Calculated properties

| Formula | Space group | Functional | Result |
|---|---|---|---|
| ZnMgCl₄ | C2/m, monoclinic | PBE+D3(BJ) | conventional cell volume 259.6 Å³; number of formula units Z 2 |
| Cu₂PdMg₃ | P-3m1, trigonal | r²SCAN | conventional cell volume (Z = 2) 184.8 Å³ |
| La₂AsBi | Fd-3m, cubic | PET-OMAD-S (machine-learned potential) | conventional cell volume 2065 Å³; number of atoms in the cell 64 |
| Ni₂LaGe₂ | I4/mmm, tetragonal | GGA-PBEsol | conventional cell volume (Z = 2) 168.9 Å³; volume per atom 16.89 Å³ |
| AgPtTi₄ | P4/mmm, tetragonal | GGA-PBEsol | conventional cell volume 97.10 Å³; number of formula units Z 1; volume per atom 16.18 Å³ |
| dicobalt carbide (Co₂C) | Pnnm, orthorhombic | r²SCAN | conventional cell volume (6 atoms) 54.06 Å³ |
| Cd2HgMg2S5 | R3m | HSE | conventional cell volume (hexagonal axes) 734.1 Å³; number of formula units Z 3; volume per atom 24.47 Å³ |
| Ti2AgCu3 | P3m1 | r²SCAN | conventional cell volume 85.87 Å³; number of atoms in the cell 6; volume per atom 14.31 Å³ |